Computed values

r2SCAN gives Sc5Ni2Si in I4/mcm an absorption of a small sphere in water (400 to 700 nm) of 18 μm²/μm³ and an absorption of a small sphere in water (700 to 1350 nm) of 5.7 μm²/μm³.

r2SCAN gives the scandium zirconium sulfide Sc₂ZrS in R3m, no. 160 an absorption of a small sphere in water (400 to 700 nm) of 20 μm²/μm³ and an absorption of a small sphere in water (700 to 1350 nm) of 5.7 μm²/μm³.

r2SCAN gives SrMgCu in P-62m an absorption of a small sphere in water (400 to 700 nm) of 35 μm²/μm³ and an absorption of a small sphere in water (700 to 1350 nm) of 4.4 μm²/μm³.

r2SCAN gives Ca2Zn4InAl3 in P-4m2 an absorption of a small sphere in water (400 to 700 nm) of 12 μm²/μm³ and an absorption of a small sphere in water (700 to 1350 nm) of 7.7 μm²/μm³.

r2SCAN gives the Ca-Pd-Al compound CaPdAl₃ in Pnma, no. 62 an absorption of a small sphere in water (400 to 700 nm) of 16 μm²/μm³ and an absorption of a small sphere in water (700 to 1350 nm) of 5.6 μm²/μm³.

r2SCAN predicts that the Pd-Ag-Au compound PdAg₅Au₂ in Cm, no. 8 has an absorption of a small sphere in water (400 to 700 nm) of 31 μm²/μm³ and an absorption of a small sphere in water (700 to 1350 nm) of 2.7 μm²/μm³.

r2SCAN predicts that the Sr-Y-Zn compound SrY₂Zn₆ in P6/mmm, no. 191 has an absorption of a small sphere in water (400 to 700 nm) of 34 μm²/μm³ and an absorption of a small sphere in water (700 to 1350 nm) of 5.0 μm²/μm³.

r2SCAN gives the Y-Cu-Zn compound Y₅Cu₄Zn in P4/mmm, no. 123 an absorption of a small sphere in water (400 to 700 nm) of 26 μm²/μm³ and an absorption of a small sphere in water (700 to 1350 nm) of 7.8 μm²/μm³.

r2SCAN gives the Ni-Pt compound Ni₅Pt in P6̄2m, no. 189 an absorption of a small sphere in water (400 to 700 nm) of 13 μm²/μm³ and an absorption of a small sphere in water (700 to 1350 nm) of 3.3 μm²/μm³.

r2SCAN predicts that the Hf-Zr-Ti compound Hf₆ZrTi₂ in P6/mmm, no. 191 has an absorption of a small sphere in water (400 to 700 nm) of 13 μm²/μm³ and an absorption of a small sphere in water (700 to 1350 nm) of 4.5 μm²/μm³.

r2SCAN predicts that FeCoAl2 in I4/mmm has an absorption of a small sphere in water (400 to 700 nm) of 17 μm²/μm³ and an absorption of a small sphere in water (700 to 1350 nm) of 4.5 μm²/μm³.

r2SCAN gives La2PtCuSn4 in Amm2 an absorption of a small sphere in water (400 to 700 nm) of 15 μm²/μm³ and an absorption of a small sphere in water (700 to 1350 nm) of 4.8 μm²/μm³.

r2SCAN predicts that ThNiCd in Cmcm has an absorption of a small sphere in water (400 to 700 nm) of 15 μm²/μm³ and an absorption of a small sphere in water (700 to 1350 nm) of 4.3 μm²/μm³.

r2SCAN predicts that PaRuIn in C2/m has an absorption of a small sphere in water (400 to 700 nm) of 13 μm²/μm³ and an absorption of a small sphere in water (700 to 1350 nm) of 4.7 μm²/μm³.

r2SCAN predicts that ordered Ta₀.₅Nb₂.₅W in I4/mmm, no. 139 has an absorption of a small sphere in water (400 to 700 nm) of 12 μm²/μm³ and an absorption of a small sphere in water (700 to 1350 nm) of 4.9 μm²/μm³.

r2SCAN gives CuInTiS3 in Cmcm an absorption of a small sphere in water (400 to 700 nm) of 15 μm²/μm³ and an absorption of a small sphere in water (700 to 1350 nm) of 3.9 μm²/μm³.